Computed values

Within PBE, cubic Zn16Co6FeNb6 (space group Fm-3m, #225) (remark: another spin order may be lower) is found to have a net moment of 3.33 μB/formula unit.
Within r²SCAN, tetragonal PaScBa2O6 (space group I4/m, #87) is found to have a net moment of 0.00 μB/formula unit.
orthorhombic Mn5Ge (space group Cmmm, #65) was studied in r²SCAN (remark: the magnetic order is undecided), where its net moment equals 0.00 μB/formula unit.
MnRu4Ga3 (space group R-3m) was studied in optB86b-vdW (remark: not the ground state), where its net moment equals 2.31 μB/formula unit.
Within r²SCAN, monoclinic Gd3ONSe2 (space group C2/m, #12) (remark: the magnetic order is undecided) is found to have a net moment of 0.00 μB/formula unit.
monoclinic CaLi4TeI4 (space group C2/m, #12) was studied in r²SCAN, where its net moment equals 0.00 μB/formula unit.
trigonal TaTeSe (space group P-3m1, #164) was studied in PBEsol, where its net moment equals 0.00 μB/formula unit.
monoclinic ReKOBr4 (space group C2/m, #12) was studied in r2SCAN+rVV10, where its net moment equals 0.00 μB/formula unit.
Within r²SCAN, LiMnTe2 (space group Pnnm) is found to have a net moment of 4.0 μB/formula unit.
RuNi5Sn2 (space group I4/mmm) was studied in PBEsol+SOC (remark: another spin order may be lower), where its net moment equals 1.37 μB/formula unit.
Within r²SCAN, triclinic CdMg5Te2O12 (space group P1, #1) is found to have a net moment of 0.00 μB/formula unit.
Within r2SCAN+U, triclinic Mn2OF2 (space group P1, #1) is found to have a net moment of 0.00 μB/formula unit.
Li3InO3 (space group P-31c) was studied in r²SCAN, where its net moment equals 0.00 μB/formula unit.
Within r²SCAN, hexagonal Ga5TlPt6 (space group P-62m, #189) is found to have a net moment of 0.00 μB/formula unit.
Within r²SCAN, rhombohedral CrNaH4 (space group R3, #146) is found to have a net moment of 0.00 μB/formula unit.
cubic GaCoFeTa (space group F-43m, #216) was studied in PBEsol (remark: other calculations of this phase find no net moment), where its net moment equals 1.00 μB/formula unit.
MgFeCo4O8 (space group I-4m2) was studied in PBE+U (remark: another spin order may be lower), where its net moment equals 4.00 μB/formula unit.
Within r²SCAN, cubic lithium orthovanadate (space group P-43n, #218) is found to have a net moment of 0.00 μB/formula unit.
BaLaAlO4 (space group P212121) was studied in r²SCAN, where its net moment equals 0.00 μB/formula unit.
Within r²SCAN, hexagonal beryllium telluride (space group P63mc, #186) is found to have a net moment of 0.00 μB/formula unit.
Within LDA, orthorhombic vanadium dioxide (space group Fmm2, #42) (remark: doubtful: the cell isn't fully relaxed) is found to have a net moment of 0.42 μB/formula unit.
monoclinic copper germanium sulfide was studied in HSE06, where its net moment equals 0.00 μB/formula unit.
tetragonal SnPt2U2 (space group P4/mbm, #127) was studied in PBEsol (remark: other calculations of this phase find no net moment), where its net moment equals 3.63 μB/formula unit.
D022 vanadium trialuminide was studied in BEEF-vdW, where its net moment equals 0.00 μB/formula unit.